Computed values

SevenNet-0 (machine-learned potential) run on Bi2 O6 Ru1 (C2/m) finished: bulk elastic modulus = 80 GPa
GGA-PBEsol run on LiPt3B (P-62m) finished: bulk elastic modulus = 202 GPa
r²SCAN run on Li2CaHfF8 (I-4) finished: bulk elastic modulus = 83 GPa
r²SCAN run on ErFe2Co2B (Cmm2) finished: bulk elastic modulus = 156 GPa
PET-OMat-S+D3(BJ) (machine-learned potential) run on As3 Li12 Sb1 (Pm3̄m) finished: bulk elastic modulus = 43 GPa
GGA-PBEsol run on Au2Cu2SnSb (I4mm) finished: bulk elastic modulus = 109 GPa
r²SCAN run on Ag1 O24 P6 Sn4 (P1̄) finished: bulk elastic modulus = 67 GPa
MACE-MPA-0 (machine-learned potential) run on Ba1 Bi1 H1 Zn1 (P3m1) finished: bulk elastic modulus = 40 GPa
r²SCAN run on ScSi2 (Cmcm) finished: bulk elastic modulus = 93 GPa
r²SCAN run on Ca2 Pd1 Sn1 (Amm2) finished: bulk elastic modulus = 39 GPa
GGA-PBEsol run on AgYAl (P63/mmc) finished: bulk elastic modulus = 80 GPa
r²SCAN run on Ca1 Ga2 Pt4 (I4/mmm) finished: bulk elastic modulus = 159 GPa
r2SCAN+rVV10 run on Cs1 Li2 O4 Ti1 Tl1 (P1̄) finished: bulk elastic modulus = 37 GPa
r2SCAN+rVV10 run on Cd1 In6 Sb4 Se4 (F4̄3m) finished: bulk elastic modulus = 38 GPa
r²SCAN run on S2 Si1 (Pna2₁) finished: bulk elastic modulus = 29 GPa
GGA-PBEsol run on Mn1 Pb1 Sc1 (P6₃/mmc) finished: bulk elastic modulus = 83 GPa
r²SCAN run on Pd1 Ta8 (I4/mmm) finished: bulk elastic modulus = 207 GPa
vdW-DF3-opt1 run on Mg3HgO4 (P-43m) finished: bulk elastic modulus = 113 GPa
r2SCAN+rVV10 run on Ag1 As2 In3 Te2 (P4̄m2) finished: bulk elastic modulus = 52 GPa
r²SCAN run on BaIrAl4 (Pmma) finished: bulk elastic modulus = 61 GPa
PET-MAD-S 1.6 (machine-learned potential) run on Cu2ZnPbS4 (Ama2) finished: bulk elastic modulus = 52 GPa
r²SCAN run on Ir2 Ru1 Y4 (R3̄m) finished: bulk elastic modulus = 105 GPa
MACE-MPA-0 (machine-learned potential) run on In1 Si3 Sr4 (Pmm2) finished: bulk elastic modulus = 41 GPa
r²SCAN run on Cd2 Cu1 S4 Sb2 Se2 Tl1 (I4̄) finished: bulk elastic modulus = 28 GPa